Computed values

Task: estimate the r²SCAN result for FeCo3 (Immm).
Answer: resistivity–mean free path product along the worst axis 8.68 ×10⁻¹⁶ Ω m² and spin polarization of the current 59 %

Task: estimate the r²SCAN result for rhombohedral Sr3Ag2 (R-3, no. 148).
Answer: resistivity–mean free path product along the worst axis 35.1 ×10⁻¹⁶ Ω m²

Task: estimate the r²SCAN result for rhombohedral MgAg6Zn8 (R-3, no. 148).
Answer: resistivity–mean free path product along the worst axis 16.3 ×10⁻¹⁶ Ω m²

Q: What does r²SCAN give for orthorhombic Nb3CoC (Cmcm, no. 63)?
A: The resistivity–mean free path product along the worst axis is 35.2 ×10⁻¹⁶ Ω m².

Q: What does r²SCAN give for tetragonal Cu3Au12Al (P4/mmm, no. 123)?
A: The resistivity–mean free path product along the worst axis is 12.0 ×10⁻¹⁶ Ω m².

Task: estimate the r²SCAN result for hexagonal CaYPd4In2 (P-6m2, no. 187).
Answer: resistivity–mean free path product along the worst axis 21.5 ×10⁻¹⁶ Ω m²

Q: What does r²SCAN give for L10 FePd (P4/mmm, no. 123)?
A: The resistivity–mean free path product along the worst axis is 8.41 ×10⁻¹⁶ Ω m² and the spin polarization of the current is 37 %.

Task: estimate the r²SCAN result for LaCu5Ga7 (Imm2).
Answer: resistivity–mean free path product along the worst axis 17.9 ×10⁻¹⁶ Ω m²

Task: estimate the r²SCAN result for orthorhombic Mo3B2 (Immm, no. 71).
Answer: resistivity–mean free path product along the worst axis 13.0 ×10⁻¹⁶ Ω m²

Task: estimate the r²SCAN result for orthorhombic Ni5Al (Cmmm, no. 65).
Answer: resistivity–mean free path product along the worst axis 13.0 ×10⁻¹⁶ Ω m² and spin polarization of the current 56 %

Q: What does r²SCAN give for ThSi2-type YbSi2?
A: The resistivity–mean free path product along the worst axis is 26.4 ×10⁻¹⁶ Ω m².

Q: What does r²SCAN give for Nb2VGe2 (P4/mbm)?
A: The resistivity–mean free path product along the worst axis is 24.4 ×10⁻¹⁶ Ω m² and the spin polarization of the current is 51 %.

Task: estimate the r²SCAN result for Ca2MgPd4Sb3 (P-4m2).
Answer: resistivity–mean free path product along the worst axis 21.2 ×10⁻¹⁶ Ω m²

Task: estimate the r²SCAN result for La4Cu3In (Pmm2).
Answer: resistivity–mean free path product along the worst axis 31.4 ×10⁻¹⁶ Ω m²

Q: What does r²SCAN give for tetragonal YPd15Sb4 (P4/mmm, no. 123)?
A: The resistivity–mean free path product along the worst axis is 58.2 ×10⁻¹⁶ Ω m².

Task: estimate the r²SCAN result for orthorhombic FeCu (Cmme, no. 67).
Answer: resistivity–mean free path product along the worst axis 33.0 ×10⁻¹⁶ Ω m²

Task: estimate the r²SCAN result for LaRh2SbAs (P4/nmm).
Answer: resistivity–mean free path product along the worst axis 69.1 ×10⁻¹⁶ Ω m²

Q: What does r²SCAN give for tetragonal SrIrSiN (P4/nmm, no. 129)?
A: The resistivity–mean free path product along the worst axis is 217 ×10⁻¹⁶ Ω m².

Q: What does r²SCAN give for tetragonal Sr5InAl2 (I4/mcm, no. 140)?
A: The resistivity–mean free path product along the worst axis is 53.1 ×10⁻¹⁶ Ω m² and the spin polarization of the current is 27 %.

Task: estimate the r²SCAN result for tetragonal CuAu6In (P4/mmm, no. 123).
Answer: resistivity–mean free path product along the worst axis 9.81 ×10⁻¹⁶ Ω m²

Task: estimate the r²SCAN result for monoclinic Sr3Au2In4 (C2/m, no. 12).
Answer: resistivity–mean free path product along the worst axis 45.7 ×10⁻¹⁶ Ω m²

Q: What does r²SCAN give for rhombohedral ScNb6Sn5 (R-3m, no. 166)?
A: The resistivity–mean free path product along the worst axis is 94.3 ×10⁻¹⁶ Ω m².

Task: estimate the r²SCAN result for orthorhombic Ca3Ni2Si2 (Pbcm, no. 57).
Answer: resistivity–mean free path product along the worst axis 123 ×10⁻¹⁶ Ω m²

Task: estimate the r²SCAN result for ErIrSi (Pnma).
Answer: resistivity–mean free path product along the worst axis 37.4 ×10⁻¹⁶ Ω m²

Task: estimate the r²SCAN result for orthorhombic PtAu2In6 (Immm, no. 71).
Answer: resistivity–mean free path product along the worst axis 12.4 ×10⁻¹⁶ Ω m²

Task: estimate the r²SCAN+U result for orthorhombic Sr4MnPdO8 (Cmmm, no. 65).
Answer: resistivity–mean free path product along the worst axis 334 ×10⁻¹⁶ Ω m² and spin polarization of the current 74 %

Task: estimate the r²SCAN result for orthorhombic CaFeB4 (Cmmm, no. 65).
Answer: resistivity–mean free path product along the worst axis 540 ×10⁻¹⁶ Ω m²

Q: What does r²SCAN give for CaMg4Ge3 (P4/mmm)?
A: The resistivity–mean free path product along the worst axis is 73.1 ×10⁻¹⁶ Ω m².

Task: estimate the r²SCAN result for Ta2VIr (P42/mmc).
Answer: resistivity–mean free path product along the worst axis 17.2 ×10⁻¹⁶ Ω m²

Q: What does r²SCAN give for orthorhombic Cr2FeGe (Ama2, no. 40)?
A: The resistivity–mean free path product along the worst axis is 28.2 ×10⁻¹⁶ Ω m².

Task: estimate the r²SCAN result for tetragonal Rh3Zn2Ga (P4/mmm, no. 123).
Answer: resistivity–mean free path product along the worst axis 12.7 ×10⁻¹⁶ Ω m²

Task: estimate the r²SCAN result for Sc2Zn3Sn (Fmmm).
Answer: resistivity–mean free path product along the worst axis 19.2 ×10⁻¹⁶ Ω m² and spin polarization of the current 13 %